DFT results

HSE06 hybrid DFT run on Ca6Ge2O (Fm-3m, #225) finished: computed least direct gap = 0.83 eV, computed band gap with spin-orbit coupling = 0.78 eV
r2SCAN meta-GGA run on niobium molybdenum aluminum carbide Nb4Mo2Al3C3 (C2/c, #15) finished: states at the Fermi level = 0.34 per eV per atom
r2SCAN meta-GGA run on tantalum indium boride Ta2InB (P6_3/mmc, #194) finished: field gradient Vzz (Ta) = 13.1 ×10²¹ V/m², field gradient's asymmetry (Ta) = 0.00, quadrupole coupling size (Ta) = 1008 MHz, highest NQR line (Ta) = 216 MHz, field gradient Vzz (In) = -20.7 ×10²¹ V/m², field gradient's asymmetry (In) = 0.00
r2SCAN meta-GGA run on SrCaZnAl intermetallic (Amm2, #38) finished: computed band gap = 0.00 eV
HSE06 hybrid DFT run on Sc2GeTe4 (C2/m, #12), Mg_Sc finished: transition level above valence band (0/-1) = 0.00 eV, transition level below conduction band (0/-1) = 0.80 eV
r2SCAN with HSE06 band edges run on calcium cadmium oxide Ca9CdO10 (C2/m, #12), Ca_Cd, in the growth that favours it most (remark: further charges may be stable) finished: formation energy with Fermi level at valence band top (charge 0) = 0.00 eV
DFT (PBEsol) run on LaY2Cd (Pmm2) finished: density = 6.182 g/cm³, mean distance to the nearest neighbour = 3.261 Å, lattice constant a = 3.578 Å, lattice constant b = 4.697 Å, lattice constant c = 6.859 Å, mean distance from the Cd site to its 12 nearest neighbours = 3.412 Å
MACE-MPA-0 (machine-learned potential) run on Sc2IrPt (P4/mmm), (110) surface, 9.1 Å film finished: surface energy = 1.29 J/m2
r2SCAN meta-GGA run on NbRu2P12 (C2/c) finished: elastic constant (C44) = 97.1 GPa, elastic constant (C55) = 115 GPa, elastic constant (C66) = 108 GPa, elastic constant (C25) = 15.9 GPa
r2SCAN+rVV10 run on BaCoGe (Cmme) finished: net moment = 0.00 μB/atom
r2SCAN meta-GGA run on SrZnF4 (I41/a) finished: elastic constant (C11) = 101 GPa, elastic constant (C12) = 59.6 GPa, elastic constant (C13) = 45.4 GPa, elastic constant (C33) = 94.5 GPa, elastic constant (C44) = 22.5 GPa, elastic constant (C66) = 20.0 GPa
r2SCAN+rVV10 run on YPTeSe3 (P-1, #2) finished: shear modulus = 10.5 GPa, Young's modulus = 27.8 GPa, Poisson ratio = 0.32, density = 4.86 g/cm³, hydrostatic bulk modulus = 23.2 GPa, universal anisotropy index = 3.9
r2SCAN meta-GGA run on CaPtV2O8 (P-3m1) finished: electron mass (in the ab plane) = 1.8 m_e, electron mass (along c) = 38 m_e
HSE06+D3 run on C5H3BrN2O2 (P1, #1), at 4 GPa finished: computed band gap = 3.00 eV
r2SCAN meta-GGA run on samarium manganese phosphide Sm2Mn12P7 (P-6, #174) finished: elastic constant (C11) = 189 GPa, elastic constant (C12) = 35.8 GPa, elastic constant (C13) = 45.9 GPa, elastic constant (C33) = 166 GPa, elastic constant (C44) = 80.8 GPa
r2SCAN meta-GGA run on Ga8Al intermetallic (P-1, #2) finished: interband ε2 (3 eV) = 9.3, interband ε2 (5 eV) = 1.6